Compound	Space group	Case	Method	Remark	Formation energy per atom [eV atom⁻¹]
Fe2K3Se4	Pnma, no. 62	-	r²SCAN+rVV10	-	-1.02
ZnFe2Cr	Cmm2, no. 35	-	r2SCAN	-	0.16
VTaSi4	P4/nmm, no. 129	(2,2) superlattice	BLYP	doubtful: it includes the strain energy of another functional's geometry	-0.01
GeSn5N8	F-43m, no. 216	-	AM05	doubtful: it includes the strain energy of another functional's geometry	0.16